First-principles data

formula  space group  system  theory  remark  result
defect zinc-blende Si3P4  -  -  M05  -  computed band gap 1.88 eV
UCl4F  I4/m  -  r2SCAN+rVV10  -  energy above hull 3 meV/atom; cohesive energy 4.36 eV/atom; density 4.04 g/cm³; formation energy with spin-orbit coupling -2.357 eV/atom
KBrF  I4/mmm  -  r2SCAN+rVV10  -  energy above hull 0.0 meV/atom; cohesive energy 3.08 eV/atom; density 3.31 g/cm³
K2CeI6  R-3  -  r2SCAN+rVV10  -  energy above hull 44 meV/atom; cohesive energy 3.13 eV/atom; density 4.13 g/cm³; formation energy with spin-orbit coupling -1.465 eV/atom
(100)-oriented InZrSc surface  I4mm  8.2 Å thick  DFT-PBEsol  -  density of states within about 0.2 eV of the Fermi level 1.162 states/eV per atom
Co2Nb4N  Fd-3m  -  DFT (r2SCAN)  -  highest phonon frequency 563 cm-1; mean phonon frequency 232 cm-1; Debye temperature of the mean phonon frequency 445 K; widest phonon gap 229 cm-1; zero point energy 43.1 meV/atom; isochoric specific heat at 298 K 0.307 J/(g K)
SnCdSbAs  I212121  300 K  r2SCAN+rVV10  -  lattice thermal conductivity (a) 4.6 W/(m K); lattice thermal conductivity (b) 4.9 W/(m K); lattice thermal conductivity (c) 4.3 W/(m K)
lithium disulfide  P42/mnm  -  r2SCAN shifted to the HSE06 gap  -  refractive index at long wavelengths 1.89; electronic permittivity 3.59; refractive index at 589 nm 1.95; birefringence at long wavelengths 0.144; birefringence at 589 nm 0.153; Abbe number 23
Al4GaPt  I41/amd  -  DFT (r2SCAN)  -  shear modulus 58.5 GPa; Young's modulus 149 GPa; Poisson ratio 0.27; density 5.87 g/cm³; hydrostatic bulk modulus 108 GPa; universal anisotropy index 0.48
ReCrO4  C2/m  -  r2SCAN+U  -  states at the Fermi level per eV per atom of its element (Cr 3d) 0.038; states at the Fermi level per eV per atom of its element (Re 5d) 0.28; states at the Fermi level per eV per atom of its element (O 2p) 0.041
epsilon-Fe2N  P-31m  -  DFT (r2SCAN)  metallic, and in good metals electrons carry most of the heat  bulk over shear modulus 1.93; longitudinal sound speed 6.47 km/s; transverse sound speed 3.58 km/s; mean sound speed 3.99 km/s; Debye temperature 550 K; minimum lattice thermal conductivity 1.6 W/(m K)
Sn3Gd5O  P63/mcm  -  DFT (r2SCAN)  -  states at the Fermi level 0.32 per eV per atom
Zn4Se3S  P-43m  -  DFT (r2SCAN)  -  bulk modulus 68 GPa
InLu3S6  R3  lattice fixed to that of Y3InS6  r2SCANh  -  computed smallest direct gap 3.035 eV
Ca2In7Sn2  C2/m  119Sn Mössbauer spectrum  DFT (r2SCAN)  -  isomer shift against CaSnO3 or SnO2 (Sn) 2.37 mm/s; quadrupole splitting (Sn) -1.54 mm/s; field gradient Vzz (Sn) 17.7 ×10²¹ V/m²; field gradient's asymmetry (Sn) 0.55
AlIr5Sc6  Immm  -  DFT (r2SCAN)  -  absorption of a small sphere in water (400 to 700 nm) 21 μm²/μm³; absorption of a small sphere in water (700 to 1350 nm) 3.9 μm²/μm³
monoclinic hafnium oxide  -  Li–Mg complex (Li(i)–Mg(Hf))  PBE0  -  binding energy (positive if they attract) (Mg_Hf(-2) + Li_i(+1) → Mg_Hf–Li_i(-1)) 1.25 eV
GaFeIrSc  F-43m  -  BEEF-vdW  -  net moment 0.21 μB/atom
(10-11)-oriented C14 Laves phase Fe2Ta surface  -  a half layer of Ta termination above TaFe  DFT (r2SCAN)  -  work function 4.12 eV
AlTi3C  R-3m  Bi replacing Ti, 1/21 substitution  HSE03  -  density of states within about 0.4 eV of the Fermi level 0.565 states/eV per atom
GdBrCl  P63mc  -  r2SCAN+rVV10 fit to orders  -  magnon bandwidth by the fit to orders 75 meV; Curie-Weiss temperature by the fit to orders 729 K; mean-field ordering temperature by the fit to orders 729 K
Cr3VTa2  R-3m  -  DFT (r2SCAN)  -  nearest neighbours (Cr–Cr) 2.44 Å; nearest neighbours (V–Cr) 2.47 Å; nearest neighbours (Ta–V) 2.87 Å
Au2SeCl2  P-1  -  r2SCAN+rVV10  -  electrons per atom (filled shells, Au 5d) 9.4; band centre from the valence band top (filled shells, Au 5d) -4.00 eV; electrons per atom (filled shells, Se 4p) 4.2; band centre from the valence band top (filled shells, Se 4p) -4.35 eV; electrons per atom (filled shells, Cl 3p) 5.4; band centre from the valence band top (filled shells, Cl 3p) -3.35 eV
SnBaO2  Cc  -  HSE06 with spin-orbit coupling where it matters, averaged at 300 K, over all directions  -  mean hole mass in HSE06 0.68 mₑ
AlLi2Ba  Cmcm  -  MACE-MPA-0 (machine-learned potential)  -  volume 28.4 Å³/atom
Ti2Li3Na3F12  P-1  -  r2SCAN+U  -  distance to the next valence band of its spin 0.00 eV
copper aluminate  I41/amd  -  DFT (r2SCAN)  -  distance to the next valence band of its spin 0.00 eV
farringtonite magnesium phosphate  -  -  hybrid DFT (HSE06)  -  computed band gap 7.13 eV
(110)-oriented AuY surface  Cmcm  Au termination above Y  DFT (r2SCAN)  -  surface energy 1.17 J/m2
Cd4Cu2La3  C2/m  -  PET-MAD-S 1.6 (machine-learned potential)  -  energy of formation -0.29 eV/atom
Ru3YbBa4O12  Cm  300 K  DFT (r2SCAN)  -  median free path (heat carriers) 14 nm; median speed (heat carriers) 2.3 km/s; median lifetime (heat carriers) 6.0 ps
tetragonal AlInP2 (100) [zincblende (110)]/tetragonal CuInSe2 (110) heterostructure  -  -  r2SCAN+rVV10 with HSE06 band edges  not checked against measurements  valence offset (film less substrate) -0.39 eV; conduction offset (film less substrate) 1.06 eV